DFT results

Formula, Space group, experiment, Functional, Result
CrMnB, Fddd, -, r2SCAN meta-GGA, shear modulus 188 GPa; E 435 GPa; lateral contraction ratio ν 0.16; theoretical density 6.98 g/cm^3; bulk modulus under hydrostatic loading 212 GPa; universal elastic anisotropy (AU) 0.02
La5Sb2AsN, "P4/mmm, #123", -, r2SCAN+rVV10, shear modulus 34.7 GPa; E 89.0 GPa; lateral contraction ratio ν 0.28; theoretical density 6.35 g/cm^3; bulk modulus under hydrostatic loading 68.4 GPa; universal elastic anisotropy (AU) 0.41
Y-Mg-Cu compound Y2Mg3Cu2, "C2/m, #12", -, r2SCAN meta-GGA, shear modulus 20.5 GPa; E 54.9 GPa; lateral contraction ratio ν 0.34; theoretical density 4.10 g/cm^3; bulk modulus under hydrostatic loading 55.0 GPa; universal elastic anisotropy (AU) 3.0
Mn-Ni compound Mn3Ni, "P6_3/mmc, #194", -, r2SCAN meta-GGA, shear modulus 65 GPa; E 164 GPa
francium rubidium protactinium telluride (FrRbPa2Te6), "Fm-3m, #225", -, r2SCAN+rVV10, shear modulus 21 GPa; E 54 GPa
Zr2Co3Sn2, R3m, -, r2SCAN meta-GGA, shear modulus 75.0 GPa; E 189 GPa; lateral contraction ratio ν 0.26; theoretical density 8.37 g/cm^3; bulk modulus under hydrostatic loading 134 GPa; universal elastic anisotropy (AU) 0.03
SrEuNiO2Br2, "I4mm, #107", -, r2SCAN+U, shear modulus 29.0 GPa; E 69.7 GPa; lateral contraction ratio ν 0.20; theoretical density 5.92 g/cm^3; bulk modulus under hydrostatic loading 22.4 GPa; universal elastic anisotropy (AU) 4.3
SrZnAs2O7, "P2_1/c, #14", -, r2SCAN meta-GGA, shear modulus 33.7 GPa; E 85.5 GPa; lateral contraction ratio ν 0.27; theoretical density 4.55 g/cm^3; bulk modulus under hydrostatic loading 61.0 GPa; universal elastic anisotropy (AU) 0.43
chalcopyrite CuAlSe2, -, "density = 4.7 g/cm³ (chalcopyrite), bulk modulus = 84 GPa (chalcopyrite)", r2SCAN meta-GGA, shear modulus 31.5 GPa; E 82.5 GPa; lateral contraction ratio ν 0.31; theoretical density 4.77 g/cm^3; bulk modulus under hydrostatic loading 72.0 GPa; universal elastic anisotropy (AU) 0.77
LaAgGeTe3, "P2_1/m, #11", -, r2SCAN+rVV10, shear modulus 24.2 GPa; E 60.3 GPa; lateral contraction ratio ν 0.25; theoretical density 6.63 g/cm^3; bulk modulus under hydrostatic loading 37.3 GPa; universal elastic anisotropy (AU) 1.2
cobalt sulfide (Co3S8), "R-3, #148", -, r2SCAN meta-GGA, shear modulus 66.7 GPa; E 164 GPa; lateral contraction ratio ν 0.23; theoretical density 4.36 g/cm^3; bulk modulus under hydrostatic loading 101 GPa; universal elastic anisotropy (AU) 0.14
Sr2OTe, "Cmcm, #63", -, r2SCAN+rVV10, shear modulus 23.7 GPa; E 60.6 GPa; lateral contraction ratio ν 0.28; theoretical density 4.72 g/cm^3; bulk modulus under hydrostatic loading 44.6 GPa; universal elastic anisotropy (AU) 0.95
ordered GeSe0.25S0.75, "P-1, #2", -, r2SCAN meta-GGA, shear modulus 18 GPa; E 42 GPa
neptunium oxide (Np2O5), "C2/c, #15", "Np2O5 (monoclinic, P21/c): density = 8.18 g/cm³", r2SCAN meta-GGA, shear modulus 48.4 GPa; E 126 GPa; lateral contraction ratio ν 0.31; theoretical density 8.13 g/cm^3; bulk modulus under hydrostatic loading 109 GPa; universal elastic anisotropy (AU) 4.6
HfZrZn4, F-43m, -, r2SCAN meta-GGA, shear modulus 74.7 GPa; E 185 GPa; lateral contraction ratio ν 0.24; theoretical density 8.99 g/cm^3; bulk modulus under hydrostatic loading 118 GPa; universal elastic anisotropy (AU) 0.01
antiperovskite Ce3AlC, -, -, r2SCAN meta-GGA, shear modulus 45.3 GPa; E 108 GPa; lateral contraction ratio ν 0.19; theoretical density 6.15 g/cm^3; bulk modulus under hydrostatic loading 59.1 GPa; universal elastic anisotropy (AU) 0.16